- Ba3IrZn (P21/m, No. 11): r2SCAN+rVV10 average interband ε₂ between 800 and 2500 nm 24